NiSb2Ti5 in I4/mcm, no. 140; r2SCAN meta-GGA; Fermi-level DOS including spin-orbit effects 0.91 per eV per atom
Sc4SnGeC2 in P-6m2; r2SCAN meta-GGA; Fermi-level DOS including spin-orbit effects 0.22 per eV per atom
Au6Ca3Zn5 in Pmmn, no. 59; r2SCAN meta-GGA; Fermi-level DOS including spin-orbit effects 0.39 per eV per atom
Au3Zn2Sn2 in C2/m; r2SCAN meta-GGA; Fermi-level DOS including spin-orbit effects 0.32 per eV per atom